MgPtTe (F-43m) by DFT (r2SCAN) => volume of the conventional unit cell 256.6 Å³, number of formula units Z 4
SrSc2F8 (C2/m) by DFT (r2SCAN) => cell volume V (22 atoms) 253.9 Å³
CoFe (P21/m) by DFT-PBEsol => volume of the conventional unit cell (4 atoms) 44.10 Å³
Ge1 Ni4 Si3 (#146) by DFT (r2SCAN) => volume of the unit cell (hexagonal axes) 276.8 Å³, number of formula units Z 3, volume per atom 11.53 Å³
trechmannite (AgAsS2) by DFT-PBEsol => unit cell volume (hexagonal axes) 1475 Å³, number of formula units Z 18
Heusler Mn2VAl (#225) by r²SCAN+D3 => cell volume (16 atoms) 217.4 Å³
Br1 O1 Y1 (#166) by r²SCAN+rVV10 => volume of the conventional unit cell (hexagonal axes, Z = 6) 374.4 Å³
W2C (Pbcn) by DFT-PBEsol => cell volume V 147.6 Å³, number of atoms in the cell 12
Hg3 Pb2 Rb2 S8 (#2) by DFT-PBEsol => cell volume 424.3 Å³, number of formula units Z 1
Ta3Mn (P4/mmm) by DFT-PBEsol => cell volume 63.22 Å³, number of formula units Z 1
Bi3 Ca2 Pt1 (#155) by DFT-PBEsol => unit cell volume (hexagonal axes) 1018 Å³, number of atoms in the cell 36, volume per atom 28.28 Å³
F3 Sc1 (#221) by DFT-PBEsol => cell volume V 65.01 Å³, number of atoms in the cell 4